Simulation summary

compound, space group, functional, result
Lu2Ni12P7, "P-6, hexagonal", r²SCAN, resistivity–mean free path product along the worst axis 60.8 ×10⁻¹⁶ Ω m²
Ca2Cu3Ga5, "P-4m2, tetragonal", r²SCAN, resistivity–mean free path product along the worst axis 46.7 ×10⁻¹⁶ Ω m²
HfTaSe4, P2/m, r2SCAN+rVV10, resistivity–mean free path product along the worst axis 185 ×10⁻¹⁶ Ω m²
Sc3PtSn3, "C2/m, monoclinic", r²SCAN, resistivity–mean free path product along the worst axis 46.9 ×10⁻¹⁶ Ω m²
Ca3Rh4Ge4, "Immm, orthorhombic", r²SCAN, resistivity–mean free path product along the worst axis 40.2 ×10⁻¹⁶ Ω m²
YAu3, "Pmmn, orthorhombic", r²SCAN, resistivity–mean free path product along the worst axis 21.1 ×10⁻¹⁶ Ω m²
Sc3Ir2Au, "P4/mmm, tetragonal", r²SCAN, resistivity–mean free path product along the worst axis 19.5 ×10⁻¹⁶ Ω m²
CeNpN3, "Pnma, orthorhombic", r²SCAN, resistivity–mean free path product along the worst axis 139 ×10⁻¹⁶ Ω m²; current spin polarisation P 100 %